First-principles data

Formula & Space group & Case & Method & Remark & Defect formation energy [eV] \\
\hline
CaSnO3 & R-3 & neutral Sn vacancy, Sn-rich & r²SCAN & - & 10.7 \\
TiMnO4 & P21/c & neutral manganese vacancy (V_Mn), 36-atom cell, chemical potentials of the pure elements & r²SCAN+rVV10 & doubtful: it includes the strain energy of another functional's geometry & 11.7 \\
spinel CdIn2Se4 & Fd-3m & neutral Cd-on-In antisite, 28-atom cell, from the pure elements & GGA-PBEsol & - & 1.0 \\
MgSc2Au4In & R-3m & neutral antisite indium on the gold sublattice (In_Au) (next to 6 Au, 1 In, 3 Mg and 4 Sc), 32-atom cell, chemical potentials of the pure elements & r²SCAN+SOC & doubtful: it includes the strain energy of another functional's geometry & 0.8 \\
NbW3SSe7 & Pm & neutral Se-on-W antisite (site 2 of 3), 24-atom cell, from the pure elements & HSE & doubtful: it includes the strain energy of another functional's geometry & 5.3 \\
CdZnSeTe & R3m & neutral selenium vacancy (V_Se), 28-atom cell, chemical potentials of the pure elements & HSE & - & 2.9 \\
HfTiSi2O8 & P3 & neutral oxygen vacancy (V_O) (site 4 of 4), 36-atom cell, chemical potentials of the pure elements & GGA-PBEsol & - & 5.7 \\
Sr3NbFe2O9 & P-3m1 & neutral strontium vacancy (V_Sr) (site 1 of 2), 45-atom cell, chemical potentials of the pure elements & HSE & doubtful: it includes the strain energy of another functional's geometry & 8.4 \\